Calculated properties

According to r2SCAN+rVV10, Sn1 Te1 Tm2 (I4_1/amd, tetragonal) has a phonon MFP at 50% of cumulative κL at 300 K from the Boltzmann transport equation with r2SCAN of 42.9 nm, a fractional four-phonon contribution to the inverse lifetime of heat-carrying phonons at 300 K from Boltzmann transport theory at the r2SCAN level of 11.0 % and a κL enhancement of the isotopically pure crystal over natural abundance at 300 K in r2SCAN with van der Waals interactions of 1.36 %.
At the r2SCAN level, Cu2 Ge1 S2 Se1 (Imm2, orthorhombic) shows a phonon MFP at 50% of cumulative κL at 300 K from the Boltzmann transport equation with r2SCAN of 96.6 nm and a fractional four-phonon contribution to the inverse lifetime of heat-carrying phonons at 300 K from Boltzmann transport theory at the r2SCAN level of 13.7 %.
According to r2SCAN, zinc cobaltite (R3m, rhombohedral) has a phonon MFP at 50% of cumulative κL at 300 K from the Boltzmann transport equation with r2SCAN of 130.2 nm, a fractional four-phonon contribution to the inverse lifetime of heat-carrying phonons at 300 K from Boltzmann transport theory at the r2SCAN level of 4.1 % and a phonon thermal conductivity divided by linear expansion coefficient at 300 K from r2SCAN of 3.42 MW/m.